r²SCAN+rVV10 run on SiSe2 (I-42d) finished: vib. free energy (50 K) = 40 meV atom⁻¹, vib. free energy (100 K) = 36 meV atom⁻¹, vib. free energy (200 K) = 17 meV atom⁻¹, vib. free energy (298 K) = -11 meV atom⁻¹, vib. free energy (600 K) = -139 meV atom⁻¹, vib. free energy (1000 K) = -366 meV atom⁻¹
r2SCAN run on Ho3Mn3Ga2Si (P-62m) finished: vib. free energy (50 K) = 27 meV atom⁻¹, vib. free energy (100 K) = 23 meV atom⁻¹, vib. free energy (200 K) = 2 meV atom⁻¹, vib. free energy (298 K) = -31 meV atom⁻¹, vib. free energy (600 K) = -173 meV atom⁻¹, vib. free energy (1000 K) = -422 meV atom⁻¹
r²SCAN+rVV10 run on InGaSeS (P3̄m1) finished: vib. free energy (50 K) = 31 meV atom⁻¹, vib. free energy (100 K) = 26 meV atom⁻¹, vib. free energy (200 K) = 5 meV atom⁻¹, vib. free energy (298 K) = -26 meV atom⁻¹, vib. free energy (600 K) = -166 meV atom⁻¹, vib. free energy (1000 K) = -410 meV atom⁻¹
r2SCAN run on Rb2LiLa(BO3)2 (P21/c) finished: vib. free energy (50 K) = 80 meV atom⁻¹, vib. free energy (100 K) = 77 meV atom⁻¹, vib. free energy (200 K) = 65 meV atom⁻¹, vib. free energy (298 K) = 44 meV atom⁻¹, vib. free energy (600 K) = -51 meV atom⁻¹, vib. free energy (1000 K) = -229 meV atom⁻¹
r2SCAN run on Cs2NaVO4 (P21/m) finished: vib. free energy (50 K) = 52 meV atom⁻¹, vib. free energy (100 K) = 48 meV atom⁻¹, vib. free energy (200 K) = 29 meV atom⁻¹, vib. free energy (298 K) = 2 meV atom⁻¹, vib. free energy (600 K) = -119 meV atom⁻¹, vib. free energy (1000 K) = -337 meV atom⁻¹
r²SCAN+rVV10 run on GeS (P6₃mc) finished: vib. free energy (50 K) = 34 meV atom⁻¹, vib. free energy (100 K) = 29 meV atom⁻¹, vib. free energy (298 K) = -22 meV atom⁻¹, vib. free energy (600 K) = -158 meV atom⁻¹, vib. free energy (1000 K) = -397 meV atom⁻¹
r2SCAN run on CaBe2Ge2-type YIr₂Si₂ finished: vib. free energy (50 K) = 38 meV atom⁻¹, vib. free energy (100 K) = 35 meV atom⁻¹, vib. free energy (200 K) = 18 meV atom⁻¹, vib. free energy (298 K) = -8 meV atom⁻¹, vib. free energy (600 K) = -131 meV atom⁻¹, vib. free energy (1000 K) = -353 meV atom⁻¹
r2SCAN run on RaN₂ (C2/c) finished: vib. free energy (50 K) = 61 meV atom⁻¹, vib. free energy (100 K) = 57 meV atom⁻¹, vib. free energy (200 K) = 40 meV atom⁻¹, vib. free energy (298 K) = 14 meV atom⁻¹, vib. free energy (600 K) = -104 meV atom⁻¹, vib. free energy (1000 K) = -315 meV atom⁻¹
r²SCAN+rVV10 run on CsNdTe₂ (R3̄m) finished: vib. free energy (50 K) = 14 meV atom⁻¹, vib. free energy (100 K) = 4 meV atom⁻¹, vib. free energy (200 K) = -30 meV atom⁻¹, vib. free energy (298 K) = -76 meV atom⁻¹, vib. free energy (600 K) = -262 meV atom⁻¹, vib. free energy (1000 K) = -569 meV atom⁻¹
r2SCAN run on Ba₂LaAg₅S₆ (C2/m) finished: vib. free energy (50 K) = 24 meV atom⁻¹, vib. free energy (100 K) = 18 meV atom⁻¹, vib. free energy (200 K) = -8 meV atom⁻¹, vib. free energy (298 K) = -45 meV atom⁻¹, vib. free energy (600 K) = -201 meV atom⁻¹, vib. free energy (1000 K) = -468 meV atom⁻¹
r2SCAN run on ZnSiAsP (Cc) finished: vib. free energy (50 K) = 46 meV atom⁻¹, vib. free energy (100 K) = 44 meV atom⁻¹, vib. free energy (200 K) = 30 meV atom⁻¹, vib. free energy (298 K) = 8 meV atom⁻¹, vib. free energy (600 K) = -102 meV atom⁻¹, vib. free energy (1000 K) = -305 meV atom⁻¹
r2SCAN run on Ca2Ta2O7 (C2/m) finished: vib. free energy (50 K) = 66 meV atom⁻¹, vib. free energy (100 K) = 64 meV atom⁻¹, vib. free energy (200 K) = 53 meV atom⁻¹, vib. free energy (298 K) = 35 meV atom⁻¹, vib. free energy (600 K) = -57 meV atom⁻¹, vib. free energy (1000 K) = -235 meV atom⁻¹
r2SCAN run on Ag₂PdF₅ (C2/c) finished: vib. free energy (50 K) = 39 meV atom⁻¹, vib. free energy (100 K) = 34 meV atom⁻¹, vib. free energy (200 K) = 15 meV atom⁻¹, vib. free energy (298 K) = -14 meV atom⁻¹, vib. free energy (600 K) = -144 meV atom⁻¹, vib. free energy (1000 K) = -375 meV atom⁻¹
r2SCAN run on KBaB₅O₉ (P2₁/c) finished: vib. free energy (50 K) = 113 meV atom⁻¹, vib. free energy (100 K) = 111 meV atom⁻¹, vib. free energy (200 K) = 104 meV atom⁻¹, vib. free energy (298 K) = 91 meV atom⁻¹, vib. free energy (600 K) = 25 meV atom⁻¹, vib. free energy (1000 K) = -110 meV atom⁻¹
r²SCAN+U run on CaLaMnMoO6 (Pc) finished: vib. free energy (50 K) = 57 meV atom⁻¹, vib. free energy (100 K) = 55 meV atom⁻¹, vib. free energy (200 K) = 45 meV atom⁻¹, vib. free energy (298 K) = 26 meV atom⁻¹, vib. free energy (600 K) = -70 meV atom⁻¹, vib. free energy (1000 K) = -253 meV atom⁻¹
r2SCAN run on SmIr2Si2 (I4/mmm) finished: vib. free energy (50 K) = 40 meV atom⁻¹, vib. free energy (100 K) = 37 meV atom⁻¹, vib. free energy (200 K) = 22 meV atom⁻¹, vib. free energy (298 K) = -4 meV atom⁻¹, vib. free energy (600 K) = -123 meV atom⁻¹, vib. free energy (1000 K) = -340 meV atom⁻¹